First-principles data

DFT (PBEsol) run on Cd1 Pb2 Te3 (space group P-3m1, no. 164) finished: lowest optical phonon frequency at Γ (imaginary shown as negative) = 50.40 1/cm
SevenNet-0 (machine-learned potential) run on TaWMoP3 (space group P3m1) finished: lowest optical phonon frequency at Γ (imaginary shown as negative) = 82.10 1/cm
EAM (force field) run on hcp Re, under biaxial strain of -1.5% in the (10-10) plane finished: lowest optical phonon frequency at Γ (imaginary shown as negative) = 125.7 1/cm
EAM (force field) run on Ti1 W1 (space group Pm-3m, no. 221), +2.4% uniaxial deformation along [111], cell otherwise fixed finished: lowest optical phonon frequency at Γ (imaginary shown as negative) = 226.2 1/cm
MACE-MPA-0 (machine-learned potential) run on C2 Mo1 Ta2 V1 (space group P3m1, no. 156) finished: lowest optical phonon frequency at Γ (imaginary shown as negative) = 68.60 1/cm
SevenNet-l3i5 (machine-learned potential) run on ordered Cd0.25Zn0.75O (space group P-43m, no. 215) finished: lowest optical phonon frequency at Γ (imaginary shown as negative) = 95.13 1/cm
DFT (PBEsol) run on C2 Nb1 Si1 (space group P63mc, no. 186) finished: lowest optical phonon frequency at Γ (imaginary shown as negative) = 66.80 1/cm
DFT (r2SCAN) run on Li2 Na1 P1 (space group Fm-3m, no. 225) finished: lowest optical phonon frequency at Γ (imaginary shown as negative) = 188.5 1/cm
DFT (PBEsol) run on cubic K3Sb (space group Fm-3m) finished: lowest optical phonon frequency at Γ (imaginary shown as negative) = 60.83 1/cm, optical birefringence (extraordinary minus ordinary) = 0.000
rVV10 run on Ag1 Al1 Pt1 Ru1 (space group F-43m, no. 216) finished: lowest optical phonon frequency at Γ (imaginary shown as negative) = 130.4 1/cm
PET-MAD-S 1.6 (machine-learned potential) run on RuCu2Al (space group P-3m1) finished: lowest optical phonon frequency at Γ (imaginary shown as negative) = 94.21 1/cm
DFT (PBEsol) run on Pt1 Ru1 (space group P4/mmm, no. 123), under biaxial strain of -0.8% in the (001) plane finished: lowest optical phonon frequency at Γ (imaginary shown as negative) = 163.2 1/cm
SevenNet-l3i5+D3(BJ) (machine-learned potential) run on TaNbP2 (space group Imm2) finished: lowest optical phonon frequency at Γ (imaginary shown as negative) = 133.3 1/cm
MACE-MPA-0 (machine-learned potential) run on Mo1 O7 Si1 Zn2 (space group Cm, no. 8) finished: lowest optical phonon frequency at Γ (imaginary shown as negative) = -35.79 1/cm
DFT (r2SCAN) run on C3 Hf1 Ta2 (space group I4/mmm, no. 139) finished: lowest optical phonon frequency at Γ (imaginary shown as negative) = 141.1 1/cm
DFT (LDA) run on Si5 Sn1 (space group I-4m2, no. 119) finished: lowest optical phonon frequency at Γ (imaginary shown as negative) = 78.77 1/cm